DFT results

According to GGA-PBEsol, GaAl2P3 in C222 has a computed E_g (direct) of 1.496 eV.
According to r²SCAN, a neutral Cu vacancy in CuBSeS in Cc (Cu-rich) has an E_f (unrelaxed) of 0.26 eV.
According to r²SCAN, TiTa2Rh in No. 99 has an average Bader volume of Ti of 10.7 Å³, an average Bader volume of Ta of 17.5 Å³ and an average Bader volume of Rh of 20.1 Å³.
At the r2SCAN+rVV10 level, the (201) surface of As2Se2S in C2/m shows a surface energy σ of 0.21 J m⁻².
According to HSE06, Ba3Y2MoO9 in C2/c has a computed bandgap energy of 3.38 eV.
According to r²SCAN, La2RuPdN in No. 123 has an ε_2 at 0.5 eV excluding the intraband (Drude) term of 18, an ε_2 at 0.75 eV excluding the intraband (Drude) term of 27, an ε_2 at 1 eV excluding the intraband (Drude) term of 26, an ε_2 at 1.25 eV excluding the intraband (Drude) term of 25, an ε_2 at 1.5 eV excluding the intraband (Drude) term of 24 and an ε_2 at 2 eV excluding the intraband (Drude) term of 16.
According to r²SCAN, TaNb2Au in No. 65 has a DOS at the Fermi level of 0.66 per eV per atom.
At the r²SCAN level, AlPSeS3 in No. 1 (at T = 600 K) shows a frequency at 50% cumulative lattice thermal conductivity for 100 nm grains of 58 cm-1 and a frequency at 90% cumulative lattice thermal conductivity for 100 nm grains of 170 cm-1.
At the r2SCAN shifted to the HSE06 gap level, Ba3In2O5Se in No. 123 shows an ordinary-ray index of refraction at a wavelength of 589 nm of 2.19 and a n (E ∥ c, λ = 589 nm) of 2.35.
According to PBE0, the Ge_{Ga}–Zr_{Ga} complex in monoclinic Ga2O3 (remark: at or just beyond a band edge in HSE06) has a (0/+2) defect level above the top of the valence band of 4.58 eV and a (0/+2) defect level below the bottom of the conduction band of 0.32 eV.
At the LDA level, C_{O} in Sc5O2 in No. 15 (x_C = 25%) shows a density of states within about 0.4 eV of the Fermi energy of 1.129 states/eV per atom.
At the r2SCAN+rVV10 level, C4H2F2N2O3 in No. 19 shows an energy above the ground-state hull of 155 meV atom⁻¹, a cohesive energy of the solid of 5.12 eV/atom and a volumetric mass density of 2.04 g cm⁻³.